First-principles data

* Cu3OF5 (P-1, no. 2): r2SCAN electrons per atom (filled shells, Cu 3d) 9.0, band centre from the valence band top (filled shells, Cu 3d) -2.52 eV, electrons per atom (filled shells, O 2p) 5.0, band centre from the valence band top (filled shells, O 2p) -2.53 eV, electrons per atom (filled shells, F 2p) 5.7, band centre from the valence band top (filled shells, F 2p) -4.55 eV
* Ba2Sr3Mg2 (Cmmm, no. 65): r2SCAN electrons per atom (filled shells, Ba 5p) 6.0, band centre from the Fermi level (filled shells, Ba 5p) -14.61 eV
* VFePt3 (C2/c, no. 15): r2SCAN electrons per atom (filled shells, V 3d) 3.8, band centre from the Fermi level (filled shells, V 3d) -2.17 eV, electrons per atom (filled shells, Fe 3d) 6.5, band centre from the Fermi level (filled shells, Fe 3d) -3.56 eV, electrons per atom (filled shells, Pt 5d) 8.9, band centre from the Fermi level (filled shells, Pt 5d) -3.89 eV
* K3Ag3Ta2Se8 (C2/c, no. 15): r²SCAN+rVV10 electrons per atom (filled shells, K 3p) 6.0, band centre from the valence band top (filled shells, K 3p) -13.72 eV, electrons per atom (filled shells, Ag 4d) 9.8, band centre from the valence band top (filled shells, Ag 4d) -3.77 eV, electrons per atom (filled shells, Ta 5d) 3.8, electrons per atom (filled shells, Se 4p) 4.7
* Y5Zn2Sb (I4/mcm, no. 140): r2SCAN electrons per atom (filled shells, Sb 5p) 3.9, band centre from the Fermi level (filled shells, Sb 5p) -3.22 eV
* K2CuIn3Se6 (C2/c, no. 15): r²SCAN+rVV10 electrons per atom (filled shells, In 5p) 1.6, electrons per atom (filled shells, Se 4p) 4.7, band centre from the valence band top (filled shells, Se 4p) -2.56 eV
* C16H12N2O (P1): r²SCAN+rVV10 electrons per atom (filled shells, N 2p) 3.5, band centre from the valence band top (filled shells, N 2p) -3.18 eV
* BaV3(BO3)4 (P1, no. 1): r²SCAN+U electrons per atom (filled shells, Ba 5p) 5.9, band centre from the valence band top (filled shells, Ba 5p) -11.47 eV, electrons per atom (filled shells, V 3d) 3.0, band centre from the valence band top (filled shells, V 3d) -2.89 eV, electrons per atom (filled shells, B 2p) 1.0, band centre from the valence band top (filled shells, B 2p) -6.20 eV
* Ba(BF4)3 (P63/m, no. 176): r2SCAN electrons per atom (filled shells, Ba 5p) 6.0, band centre from the Fermi level (filled shells, Ba 5p) -8.32 eV, electrons per atom (filled shells, B 2p) 0.8, band centre from the Fermi level (filled shells, B 2p) -4.17 eV, electrons per atom (filled shells, F 2p) 5.5, band centre from the Fermi level (filled shells, F 2p) -1.99 eV
* LaIr2GeAs (P4/nmm, no. 129): r2SCAN electrons per atom (filled shells, La 5d) 2.2, band centre from the Fermi level (filled shells, La 5d) -3.02 eV, electrons per atom (filled shells, La 4f) 0.2, band centre from the Fermi level (filled shells, La 4f) -2.06 eV, electrons per atom (filled shells, Ir 5d) 8.0, band centre from the Fermi level (filled shells, Ir 5d) -3.14 eV
* Cu2NiSe3 (Cc, no. 9): r2SCAN electrons per atom (filled shells, Cu 3d) 9.6, band centre from the Fermi level (filled shells, Cu 3d) -2.54 eV, electrons per atom (filled shells, Ni 3d) 8.6, band centre from the Fermi level (filled shells, Ni 3d) -2.38 eV, electrons per atom (filled shells, Se 4p) 4.7, band centre from the Fermi level (filled shells, Se 4p) -3.46 eV
* ScMg3Zn4 (I4/mmm): r2SCAN electrons per atom (filled shells, Sc 3d) 2.5, band centre from the Fermi level (filled shells, Sc 3d) -1.66 eV, electrons per atom (filled shells, Zn 3d) 10, band centre from the Fermi level (filled shells, Zn 3d) -7.57 eV